compound & symmetry & functional & result & experiment \\
\hline
PbFCl-type europium(II) fluoride bromide & P4/nmm & r²SCAN shifted to the HSE06 gap & n∞ 1.84; ε_inf 3.37; real refractive index (589 nm) 1.88; zero-frequency electronic birefringence Δn(0) 0.041; birefringence Δn at 589 nm 0.048; Abbe number 27 & - \\
C12H10Cl2N6S2Zn & C2/c & r²SCAN+rVV10 shifted to the HSE06 gap & n∞ 1.94; ε_inf 3.75; real refractive index (589 nm) 2.04; zero-frequency electronic birefringence Δn(0) 0.328; birefringence Δn at 589 nm 0.391; Abbe number 11 & - \\
NaLiS & P4/nmm & r²SCAN shifted to the HSE06 gap & n∞ 1.94; ε_inf 3.75; real refractive index (589 nm) 2.00; zero-frequency electronic birefringence Δn(0) 0.018; birefringence Δn at 589 nm 0.021; Abbe number 22 & - \\
Fr2RbGdF6 & Fm-3m & r²SCAN shifted to the HSE06 gap & n∞ 1.50; ε_inf 2.24; real refractive index (589 nm) 1.50; Abbe number 89; direct absorption onset at α = 1 μm⁻¹ 8.55 eV; calculated blueshift of the absorption onset from the bandgap 1.03 eV & - \\
Cs2PuO3 & Cmc21 & r²SCAN shifted to the HSE06 gap & n∞ 1.84; ε_inf 3.39; real refractive index (589 nm) 1.88; zero-frequency electronic birefringence Δn(0) 0.098; birefringence Δn at 589 nm 0.118; Abbe number 28 & - \\
Na2Pb3Te4 & C2/m & r²SCAN shifted to the HSE06 gap with spin–orbit coupling & n∞ 3.40; ε_inf 11.5; real refractive index (589 nm) 4.35; zero-frequency electronic birefringence Δn(0) 0.859; birefringence Δn at 589 nm 1.423; direct absorption onset at α = 1 μm⁻¹ 1.27 eV & - \\
Cs2MgZnCl6 & R-3m & r²SCAN+rVV10 shifted to the HSE06 gap & n∞ 1.75; ε_inf 3.07; real refractive index (589 nm) 1.77; zero-frequency electronic birefringence Δn(0) 0.003; birefringence Δn at 589 nm 0.003; Abbe number 46 & - \\
BaNi(SO4)2 & C2/m & r²SCAN+U shifted to the HSE06 gap & n∞ 1.64; ε_inf 2.71; real refractive index (589 nm) 1.66; zero-frequency electronic birefringence Δn(0) 0.035; birefringence Δn at 589 nm 0.037; Abbe number 71 & - \\
Se (elemental selenium) & Cc & r²SCAN+rVV10 shifted to the HSE06 gap & n∞ 2.49; ε_inf 6.18; real refractive index (589 nm) 2.88; zero-frequency electronic birefringence Δn(0) 0.287; birefringence Δn at 589 nm 0.541; direct absorption onset at α = 1 μm⁻¹ 2.40 eV & Se (amorphous): refractive index = 2.92 (at 589 nm, 298 K), electronic permittivity = 6.6 (298 K); Se (trigonal, P3121): size of the birefringence = 1.04 \\
C10H12N6O4S2 & P-1 & r²SCAN+rVV10 shifted to the HSE06 gap & n∞ 1.77; ε_inf 3.13; real refractive index (589 nm) 1.81; zero-frequency electronic birefringence Δn(0) 0.355; birefringence Δn at 589 nm 0.400; Abbe number 25 & - \\
Rb2CaMnBr6 & R-3 & r²SCAN+U+rVV10 shifted to the HSE06 gap & n∞ 1.77; ε_inf 3.14; real refractive index (589 nm) 1.81; zero-frequency electronic birefringence Δn(0) 0.010; birefringence Δn at 589 nm 0.010; Abbe number 33 & - \\
Na4NdHo3Te8 & R-3m & r²SCAN+rVV10 shifted to the HSE06 gap & n∞ 2.63; ε_inf 6.93; real refractive index (589 nm) 2.99; zero-frequency electronic birefringence Δn(0) 0.179; birefringence Δn at 589 nm 0.332; direct absorption onset at α = 1 μm⁻¹ 2.78 eV & - \\